Simulation summary

## ZrSn2O6 [P-31m]
the study of doping limits (r2SCAN, against HSE06's band edges) results
E_CBM − E_pin for n-type doping: 0.66 eV
E_F − E_V at the p-type doping limit: 1.89 eV

## AgCd2GaS4 [Pmn21]
the study of doping limits (r2SCAN, against HSE06's band edges) results
E_CBM − E_pin for n-type doping: 0.25 eV
E_F − E_V at the p-type doping limit: 0.70 eV

## α-zirconium oxide phosphate
the study of doping limits (r2SCAN, against HSE06's band edges) results
E_CBM − E_pin for n-type doping: 0.74 eV
E_F − E_V at the p-type doping limit: 1.04 eV

## Pr3Si2S8Br [C2/c, no. 15]
the study of doping limits (r2SCAN+rVV10, against HSE06's band edges) results
E_CBM − E_pin for n-type doping: 0.67 eV
E_F − E_V at the p-type doping limit: 0.60 eV

## Cu2S (copper(I) sulfide) [P4_32_12, no. 96]
the study of doping limits (r2SCAN, against HSE06's band edges) results
E_CBM − E_pin for n-type doping: 0.63 eV
E_F − E_V at the p-type doping limit: -0.16 eV